First-principles data

ZnIrCl<sub>6</sub> (space group C2); r²SCAN+rVV10; cohesive energy with spin-orbit coupling: 3.00 eV/atom